First-principles data

hexagonal Sc₂Al (space group P6₃/mmc); r²SCAN; formation energy: -0.39 eV/atom
triclinic BeZnSi₂Sb₃P (space group P1); r²SCAN; formation energy: -0.06 eV/atom
orthorhombic Au₃In₄ (space group Cmmm); TPSS (remark: doubtful: it includes the strain energy of another functional's geometry); formation energy: -0.09 eV/atom
CaCo6Ge6 (space group Immm); r²SCAN; formation energy: -0.15 eV/atom
orthorhombic Ag₃ZnAl₄ (space group Immm); r²SCAN; formation energy: 0.05 eV/atom
ScNb2Mg (space group P4/mmm); r²SCAN; formation energy: 0.21 eV/atom
NaHgF3 (space group P213); r²SCAN; formation energy: -2.13 eV/atom
trigonal GaAlPSb (space group P3m1); HSE (remark: doubtful: it includes the strain energy of another functional's geometry); formation energy: -0.38 eV/atom
HfTeSe2 (space group P21/m); vdW-DF-cx; formation energy: -0.93 eV/atom
cubic TiCo₄Ir (space group F4̄3m); r²SCAN; formation energy: -0.24 eV/atom
orthorhombic BeAu₂GeSe₄ (space group Ama2); MACE-MPA-0 (machine-learned potential); formation energy: -0.17 eV/atom
CaPb (space group P4/mmm); r²SCAN; formation energy: -0.66 eV/atom; vs lab value: formation enthalpy = -119.66 kJ/mol, or -0.62011 eV/atom (298 K)